{"compound": "Eu2BrClF2", "space_group": "P4mm", "method": "DFT-r2SCAN", "DOS effective mass md* of the conduction band [m_0]": 0.42, "effective density of states for electrons at T = 300 K [cm⁻³]": 6.8e+18, "gap to the next-higher conduction band in the same spin channel [eV]": 0.52, "exchange splitting between the conduction band minima of the two spin channels [eV]": 0.34, "density of states effective mass of holes [m_0]": 41, "NV (300 K) [cm⁻³]": 6.6e+21}
{"compound": "monoclinic Na₂MnP₅O₁₅", "space_group": "P2₁/m", "method": "r2SCAN+U", "DOS effective mass md* of the conduction band [m_0]": 20, "effective density of states for electrons at T = 300 K [cm⁻³]": 2.3e+21, "gap to the next-higher conduction band in the same spin channel [eV]": 0.00, "mh* [m_0]": 23, "density of states effective mass of holes [m_0]": 18, "NV (300 K) [cm⁻³]": 1.9e+21}